{"compound": "KUCuSe3", "space_group": "Cmcm, No. 63", "method": "MACE-MPA-0 (machine-learned potential)", "volume of the conventional unit cell (Z = 4) [Å³]": 658.5, "volume per atom [Å³]": 27.44}
{"compound": "Ruddlesden–Popper Sr3Ti2O7", "space_group": "I4/mmm", "method": "r2SCAN", "volume of the conventional unit cell [Å³]": 309.8, "number of atoms in the cell": 24, "volume per atom [Å³]": 12.91}
{"compound": "ordered HgSe0.5S0.5", "space_group": "P2_1/m, No. 11", "method": "r2SCAN+D3(BJ)", "volume of the conventional unit cell [Å³]": 208.7, "number of atoms in the cell": 8}
{"compound": "Sr2TiZrO6", "space_group": "Fm-3m", "method": "PBEsol", "volume of the conventional unit cell (40 atoms) [Å³]": 516.6}
{"compound": "rutile SnO2", "space_group": "P42/mnm", "method": "LDA+U", "volume of the conventional unit cell [Å³]": 73.13, "number of formula units Z": 2, "volume per atom [Å³]": 12.19}
{"compound": "HfWSi", "space_group": "Pnma, No. 62", "method": "r2SCAN", "volume of the conventional unit cell [Å³]": 197.3, "number of atoms in the cell": 12, "volume per atom [Å³]": 16.44}
{"compound": "Cs2NaBiBr6", "space_group": "Fm-3m", "method": "BEEF-vdW", "volume of the conventional unit cell [Å³]": 1611, "number of formula units Z": 4}
{"compound": "ordered KCl0.8Br0.2", "space_group": "R-3m, No. 166", "method": "PET-OMat-S (machine-learned potential)", "volume of the conventional unit cell (hexagonal axes) [Å³]": 1006, "number of atoms in the cell": 30}